ordered CdSn0.5Si0.5P2 (I-4) / G0W0 from r2SCAN (with r2SCAN's spin-orbit coupling added) / calculated smallest direct gap from G0W0 with spin-orbit coupling: 2.03 eV / calculated direct QP gap minus fundamental QP gap (G_0W_0, SOC included): 0.00 eV